compound; symmetry; experimental value; functional; result
ZrTe₅ (zirconium telluride); Cm, No. 8; -; r2SCAN+rVV10 and r2SCAN; "second-order elastic constant C11 52.3 GPa; second-order elastic constant C12 16.4 GPa; second-order elastic constant C13 3.8 GPa; second-order elastic constant C22 84.7 GPa; second-order elastic constant C23 9.2 GPa; second-order elastic constant C33 29.9 GPa"
Sc₂S₃ (scandium sulfide); R3̄c, No. 167; Sc2S3 (orthorhombic, Fddd): density 2.91 g/cm³ (298 K); r²SCAN; "shear modulus 38.9 GPa; Young's modulus E 102 GPa; Poisson's coefficient ν 0.31; density ρ 2.92 g/cm3; bulk modulus −V(∂P/∂V) 87.8 GPa; universal elastic anisotropy index 0.18"